Simulation summary

| crystal | symmetry | theory | result |
|---|---|---|---|
| KAg2FeV2O8 | P-3, #147 | r2SCAN+U | rms displacement of V along c at 298 K 0.086 Å; rms displacement of V perpendicular to c at 298 K 0.078 Å; rms displacement of O along c at 298 K 0.129 Å; rms displacement of O perpendicular to c at 298 K 0.120 Å |
| CoTiTeO6 | P-31c | r2SCAN+U | rms displacement of O along c at 298 K 0.077 Å; rms displacement of O perpendicular to c at 298 K 0.075 Å |
| LiY2Ti2O5S2 | Immm, #71 | r²SCAN | root-mean-square displacement of sulfur atoms along a at 298 K 0.080 Å; rms displacement u_rms of S along [010] at T = 298 K 0.081 Å; rms displacement of S along c at 298 K 0.071 Å |
| BaGe4O9 | P321, #150 | r²SCAN | rms displacement of Ba along c at 298 K 0.117 Å; rms displacement of Ba perpendicular to c at 298 K 0.089 Å; rms displacement of Ge along c at 298 K 0.065 Å; rms displacement of Ge perpendicular to c at 298 K 0.069 Å; rms displacement of O along c at 298 K 0.091 Å; rms displacement of O perpendicular to c at 298 K 0.088 Å |
| Ti2(SO4)3 | P-1 | r2SCAN+U | root-mean-square displacement of titanium atoms along a at 298 K 0.082 Å; rms displacement u_rms of Ti along [010] at T = 298 K 0.081 Å; rms displacement of Ti along c at 298 K 0.081 Å; root-mean-square displacement of sulfur atoms along a at 298 K 0.083 Å; rms displacement u_rms of S along [010] at T = 298 K 0.082 Å; rms displacement of S along c at 298 K 0.086 Å |
| CaZrGeO5 | P-1, #2 | r²SCAN | root-mean-square displacement of germanium atoms along a at 298 K 0.065 Å; rms displacement u_rms of Ge along [010] at T = 298 K 0.061 Å; rms displacement of Ge along c at 298 K 0.075 Å; root-mean-square displacement of oxygen atoms along a at 298 K 0.086 Å; rms displacement u_rms of O along [010] at T = 298 K 0.086 Å; rms displacement of O along c at 298 K 0.095 Å |
| ordered TiGe1.5Si0.5 | C222_1, #20 | r²SCAN | root-mean-square displacement of titanium atoms along a at 298 K 0.060 Å; rms displacement u_rms of Ti along [010] at T = 298 K 0.066 Å; rms displacement of Ti along c at 298 K 0.059 Å; root-mean-square displacement of germanium atoms along a at 298 K 0.074 Å; rms displacement u_rms of Ge along [010] at T = 298 K 0.079 Å; rms displacement of Ge along c at 298 K 0.067 Å |
| Rb2PbO3 | Cmc2_1, #36 | r²SCAN | root-mean-square displacement of rubidium atoms along a at 298 K 0.136 Å; rms displacement u_rms of Rb along [010] at T = 298 K 0.136 Å; rms displacement of Rb along c at 298 K 0.152 Å; root-mean-square displacement of lead atoms along a at 298 K 0.112 Å; rms displacement u_rms of Pb along [010] at T = 298 K 0.103 Å; rms displacement of Pb along c at 298 K 0.081 Å |